DFT results

* tetragonal Ba$_{2}$LuO$_{4}$ (I4/mmm): r2SCAN stiffness matrix element C$_{11}$ 171 GPa, stiffness matrix element C$_{12}$ 48.6 GPa, stiffness matrix element C$_{13}$ 65.2 GPa, stiffness matrix element C$_{33}$ 172 GPa, stiffness matrix element C$_{44}$ 38.1 GPa, stiffness matrix element C$_{66}$ 49.1 GPa
* tetragonal ordered TiFeIrIn$_{0.5}$Ga$_{0.5}$ (P$\bar{4}$m2): r2SCAN stiffness matrix element C$_{11}$ 300 GPa, stiffness matrix element C$_{12}$ 70.2 GPa, stiffness matrix element C$_{13}$ 157 GPa, stiffness matrix element C$_{33}$ 232 GPa, stiffness matrix element C$_{44}$ 101 GPa, stiffness matrix element C$_{66}$ 26.2 GPa
* Sc3RhGa3 (C2/m): r2SCAN stiffness matrix element C$_{44}$ 64.3 GPa, stiffness matrix element C$_{55}$ 51.5 GPa, stiffness matrix element C$_{66}$ 49.5 GPa, stiffness matrix element C$_{15}$ 2.3 GPa, stiffness matrix element C$_{25}$ 5.5 GPa, stiffness matrix element C$_{35}$ 5.8 GPa
* Zn3Mn2Ta4O16 (P1): r²SCAN+U stiffness matrix element C$_{11}$ 250 GPa, stiffness matrix element C$_{12}$ 91.7 GPa, stiffness matrix element C$_{13}$ 72.8 GPa, stiffness matrix element C$_{22}$ 224 GPa, stiffness matrix element C$_{23}$ 102 GPa, stiffness matrix element C$_{33}$ 186 GPa
* triclinic MgNiCo$_{5}$O$_{12}$ (P1): r²SCAN+U+rVV10 stiffness matrix element C$_{24}$ -0.3 GPa, stiffness matrix element C$_{25}$ 4.4 GPa, stiffness matrix element C$_{26}$ 1.5 GPa, stiffness matrix element C$_{34}$ -0.1 GPa, stiffness matrix element C$_{35}$ -0.1 GPa, stiffness matrix element C$_{36}$ 0.3 GPa
* orthorhombic Sc$_{5}$Re$_{2}$C$_{7}$ (Cmmm): r2SCAN stiffness matrix element C$_{11}$ 481 GPa, stiffness matrix element C$_{12}$ 107 GPa, stiffness matrix element C$_{13}$ 67.2 GPa, stiffness matrix element C$_{22}$ 353 GPa, stiffness matrix element C$_{23}$ 99.0 GPa, stiffness matrix element C$_{33}$ 347 GPa
* Li2Fe(SO4)2 (P21/c): r²SCAN+U stiffness matrix element C$_{46}$ 0.2 GPa
* CrVO4-type thallium(III) phosphate: r2SCAN stiffness matrix element C$_{11}$ 183 GPa, stiffness matrix element C$_{12}$ 48.3 GPa, stiffness matrix element C$_{13}$ 70.6 GPa, stiffness matrix element C$_{22}$ 88.2 GPa, stiffness matrix element C$_{23}$ 39.9 GPa, stiffness matrix element C$_{33}$ 129 GPa
* triclinic Ba$_{2}$Cu$_{2}$AlF$_{12}$ (P$\bar{1}$): r2SCAN stiffness matrix element C$_{44}$ 40.0 GPa, stiffness matrix element C$_{55}$ 39.1 GPa, stiffness matrix element C$_{66}$ 30.7 GPa, stiffness matrix element C$_{14}$ -7.3 GPa, stiffness matrix element C$_{15}$ 2.2 GPa, stiffness matrix element C$_{16}$ 10.7 GPa
* triclinic C$_{18}$H$_{14}$N$_{4}$O$_{6}$Zn (P$\bar{1}$): r²SCAN+rVV10 stiffness matrix element C$_{44}$ 17.0 GPa, stiffness matrix element C$_{55}$ 8.2 GPa, stiffness matrix element C$_{66}$ 7.6 GPa, stiffness matrix element C$_{14}$ -2.9 GPa, stiffness matrix element C$_{15}$ -1.2 GPa, stiffness matrix element C$_{16}$ -0.3 GPa
* orthorhombic Y$_{3}$Fe$_{2}$Si$_{3}$ (Cmcm): r2SCAN stiffness matrix element C$_{11}$ 183 GPa, stiffness matrix element C$_{12}$ 76.4 GPa, stiffness matrix element C$_{13}$ 47.1 GPa, stiffness matrix element C$_{22}$ 152 GPa, stiffness matrix element C$_{23}$ 31.6 GPa, stiffness matrix element C$_{33}$ 196 GPa
* orthorhombic Mn$_{4}$Pd$_{5}$Cu (Pmmm): r2SCAN stiffness matrix element C$_{44}$ 99.1 GPa, stiffness matrix element C$_{55}$ 57.6 GPa, stiffness matrix element C$_{66}$ 101 GPa
* triclinic C$_{13}$H$_{18}$N$_{2}$O$_{7}$ (P1): r²SCAN+rVV10 stiffness matrix element C$_{24}$ -0.7 GPa, stiffness matrix element C$_{25}$ -1.8 GPa, stiffness matrix element C$_{26}$ 1.4 GPa, stiffness matrix element C$_{34}$ 2.1 GPa, stiffness matrix element C$_{35}$ -5.3 GPa, stiffness matrix element C$_{36}$ -3.5 GPa
* monoclinic Ni$_{8}$GaB$_{2}$ (C2/m): r2SCAN stiffness matrix element C$_{44}$ 66.6 GPa, stiffness matrix element C$_{55}$ 83.4 GPa, stiffness matrix element C$_{46}$ -20.6 GPa
* orthorhombic MnSO$_{3}$·3H$_{2}$O (P2$_{1}$2$_{1}$2$_{1}$): r²SCAN+U+rVV10 stiffness matrix element C$_{11}$ 104 GPa, stiffness matrix element C$_{12}$ 25.7 GPa, stiffness matrix element C$_{13}$ 34.8 GPa, stiffness matrix element C$_{22}$ 73.3 GPa, stiffness matrix element C$_{23}$ 33.5 GPa, stiffness matrix element C$_{33}$ 70.7 GPa
* cubic Sc$_{3}$InO (Pm$\bar{3}$m): r2SCAN stiffness matrix element C$_{11}$ 187 GPa, stiffness matrix element C$_{12}$ 64.9 GPa, stiffness matrix element C$_{44}$ 73.2 GPa